Simulation summary

According to DFT (r2SCAN), Sn6Nb6Th (P6/mmm, no. 191) has a magnetic moment of 0.00 μB per formula unit.

According to DFT (r2SCAN), Zn4Fe5 (I4/mmm, no. 139) has a net magnetic moment of 12.99 μB/formula unit.

At the DFT (PBE) level, ScKS2 (R-3m, no. 166) shows a magnetic moment of 0.00 μB/formula unit.

At the vdW-DF-cx level, Pt2CoFe (P4/mmm, no. 123) shows a net moment per formula unit of 5.41 μB.

At the r2SCAN+rVV10 level, InSI (Pmmn, no. 59) shows a total magnetic moment of 0.00 μB per formula unit.

At the DFT (r2SCAN) level, SnMgAg2Se4 (I-4, no. 82) shows a net magnetic moment of 0.00 μB/formula unit.

According to r2SCAN+U, Mn3LiO6 (Pmn21, no. 31) has a magnetic moment of 10.0 μB per formula unit.

At the DFT (r2SCAN) level, Sc2GeO5 (P-1, no. 2) shows a magnetic moment of 0.00 μB/formula unit.

According to LAK, cubic double perovskite MoCrSr2O6 (remark: doubtful) has a net moment of 2.0 μB/formula unit.

At the DFT (r2SCAN) level, Al2AuCsTe4 (C2/c, no. 15) shows a total magnetic moment per formula unit of 0.00 Bohr magnetons.

At the DFT (r2SCAN) level, Ti2K6O7 (P21/c, no. 14) shows a total magnetic moment per formula unit of 0.00 μB.

At the DFT (r2SCAN) level, IrLi3 (Fm-3m, no. 225) shows a total magnetic moment of 0.00 μB/formula unit.